{"compound": "Ba-Mg-Pd compound BaMg2Pd", "space_group": "Cmcm", "method": "DFT-r2SCAN", "volume of the unit cell (Z = 4) [Å³]": 437.1, "volume per atom [Å³]": 27.32}
{"compound": "lanthanum copper sulfide (LaCuS2)", "space_group": "P-421m", "method": "DFT-PBEsol", "volume of the unit cell (Z = 2) [Å³]": 178.7}
{"compound": "iron(II) chloride", "space_group": "P42/mnm", "method": "DFT (LDA)", "remark": "not the ground state", "volume of the unit cell (Z = 2) [Å³]": 112.6}
{"compound": "ordered ZnTe0.5Se0.5", "space_group": "I-42d", "method": "r²SCAN+rVV10", "volume of the unit cell [Å³]": 402.4, "number of atoms in the cell": 16}
{"compound": "diamond-cubic germanium", "method": "GFN1-xTB (tight binding)", "volume of the unit cell [Å³]": 195.3, "number of atoms in the cell": 8}
{"compound": "Mo-Rh-Pt compound Mo4Rh3Pt", "space_group": "Fmm2", "method": "DFT-r2SCAN", "volume of the unit cell [Å³]": 468.1, "number of formula units Z": 4}
{"compound": "gadolinium potassium sodium sulfide (Gd3KNa2S6)", "space_group": "C2/m", "method": "DFT-PBEsol", "volume of the unit cell [Å³]": 570.1, "number of atoms in the cell": 24}
{"compound": "cadmium scandium sulfide (CdSc2S4)", "space_group": "Fd-3m", "method": "r²SCAN+D3", "volume of the unit cell [Å³]": 1232, "number of atoms in the cell": 56}
{"compound": "strontium lanthanum tin oxide (SrLa2SnO6)", "space_group": "R-3", "method": "DFT-HSE06", "volume of the unit cell (hexagonal axes, Z = 3) [Å³]": 469.5}
{"compound": "Ba-Pd-Ag-Cd compound BaPdAgCd", "space_group": "R3m", "method": "DFT-HSE06", "volume of the unit cell (hexagonal axes) [Å³]": 330.6, "number of formula units Z": 3}
{"compound": "Cu-Be-Zn compound Cu3Be2Zn", "space_group": "P4/mmm", "method": "DFT-r2SCAN", "volume of the unit cell (12 atoms) [Å³]": 126.1, "volume per atom [Å³]": 10.51}
{"compound": "LaN", "space_group": "F-43m", "method": "DFT-PBEsol", "volume of the unit cell [Å³]": 170.6, "number of formula units Z": 4}
{"compound": "magnesium copper tin telluride (MgCu2SnTe4)", "space_group": "I-4", "method": "MACE-MPA-0+D3(BJ) (machine-learned potential)", "volume of the unit cell (Z = 2) [Å³]": 470.2}
{"compound": "AgIrS2", "space_group": "R-3m", "method": "optB88-vdW", "volume of the unit cell (hexagonal axes, 12 atoms) [Å³]": 239.7}
{"compound": "barium hafnium zirconium oxide (Ba2HfZrO6)", "space_group": "Fm-3m", "method": "MS1", "volume of the unit cell [Å³]": 589.7, "number of formula units Z": 4}
{"compound": "titanium tantalum zinc carbide (TiTaZnC)", "space_group": "R3m", "method": "DFT-PBEsol", "volume of the unit cell (hexagonal axes, Z = 3) [Å³]": 164.9}
{"compound": "Ge3C", "space_group": "P3m1", "method": "GFN1-xTB (tight binding)", "volume of the unit cell (Z = 2) [Å³]": 147.1, "volume per atom [Å³]": 18.39}
{"compound": "VMo5N3", "space_group": "P3m1", "method": "r²SCAN+SOC", "volume of the unit cell (9 atoms) [Å³]": 105.5}
{"compound": "Fe-Co compound FeCo4", "space_group": "I4/m", "method": "DFT-r2SCAN", "volume of the unit cell [Å³]": 111.3, "number of atoms in the cell": 10}
{"compound": "ordered Si0.75Sn0.25", "space_group": "Pm-3m", "method": "SevenNet-0 (machine-learned potential)", "volume of the unit cell (4 atoms) [Å³]": 72.43}
{"compound": "strontium gold silicide (SrAu2Si2)", "space_group": "I4/mmm", "method": "optPBE-vdW", "volume of the unit cell (10 atoms) [Å³]": 205.7, "volume per atom [Å³]": 20.57}
{"compound": "Co2FeZn", "space_group": "P4/mmm", "method": "BLYP", "volume of the unit cell [Å³]": 48.93, "number of atoms in the cell": 4}
{"compound": "MgSe", "space_group": "P4/nmm", "method": "r²SCAN+D3(BJ)", "volume of the unit cell (4 atoms) [Å³]": 93.46}
{"compound": "tantalum sulfide (Ta2S)", "space_group": "P4/nmm", "method": "r²SCAN+D3(BJ)", "volume of the unit cell (Z = 2) [Å³]": 100.3}
{"compound": "copper magnesium iron oxide (Cu3MgFe2O8)", "space_group": "C2/m", "method": "r²SCAN+U", "volume of the unit cell (28 atoms) [Å³]": 285.6, "volume per atom [Å³]": 10.20}
{"compound": "lead mercury fluoride (PbHgF6)", "space_group": "R-3", "method": "DFT-PBE", "volume of the unit cell (hexagonal axes) [Å³]": 434.9, "number of atoms in the cell": 24}
{"compound": "normal spinel Mg2SnO4", "space_group": "Fd-3m", "method": "DFT-PBEsol", "volume of the unit cell [Å³]": 631.7, "number of atoms in the cell": 56}
{"compound": "MnAgGa", "space_group": "P63/mmc", "method": "PET-OMat-S (machine-learned potential)", "volume of the unit cell [Å³]": 96.20, "number of formula units Z": 2}
{"compound": "BaH2S8", "space_group": "P-1", "method": "r²SCAN+rVV10", "volume of the unit cell (Z = 1) [Å³]": 251.7}
{"compound": "barium gold arsenide (BaAuAs)", "space_group": "P63/mmc", "method": "AM05", "volume of the unit cell [Å³]": 160.2, "number of formula units Z": 2, "volume per atom [Å³]": 26.69}
{"compound": "TlInPBi", "space_group": "Cc", "method": "MACE-MPA-0 (machine-learned potential)", "volume of the unit cell [Å³]": 532.3, "number of formula units Z": 4}
{"compound": "ordered SrMg0.2Zn0.8", "space_group": "P4/mmm", "method": "DFT-r2SCAN", "volume of the unit cell [Å³]": 306.8, "number of atoms in the cell": 10, "volume per atom [Å³]": 30.68}